Calculated properties

HSE06 hybrid DFT predicts that Ga2AlAg3S6 in #157 has a unit cell volume of 225.5 Å³, a number of formula units Z of 1 and a volume per atom of 18.79 Å³.
r²SCAN+rVV10 gives In4CuNi in #123 a unit cell volume of 118.6 Å³ and a number of formula units Z of 1.
OFR2 predicts that AlZnBTe4 in #82 has a unit cell volume (Z = 2) of 387.1 Å³.
r²SCAN+U predicts that CoKRb2F6 in #2 has a unit cell volume of 344.0 Å³ and a number of formula units Z of 2.
r2SCAN meta-GGA gives Fe2BaS4 in #70 a unit cell volume (224 atoms) of 5591 Å³ and a volume per atom of 24.96 Å³.
HSE06 hybrid DFT gives In8N4P2SbAs in Cm a unit cell volume of 682.6 Å³, a number of atoms in the cell of 32 and a volume per atom of 21.33 Å³.
PBE+U gives Si3GeO8 in #123 a unit cell volume of 100.1 Å³ and a number of formula units Z of 1.
r²SCAN+U gives ZrAlMnO5 in #14 a unit cell volume (Z = 4) of 324.8 Å³ and a volume per atom of 10.15 Å³.
DFT (PBEsol) gives löllingite (FeAs2) a unit cell volume of 88.22 Å³ and a number of atoms in the cell of 6.
r2SCAN meta-GGA gives BaSb2Te2S2 in #11 a unit cell volume (14 atoms) of 474.5 Å³.
r2SCAN meta-GGA gives In2Ga3As2P3 in Imm2 a unit cell volume of 466.3 Å³, a number of formula units Z of 2 and a volume per atom of 23.31 Å³.
rVV10 predicts that Ti2TaMoSe8 in Cm has a unit cell volume (24 atoms) of 540.6 Å³.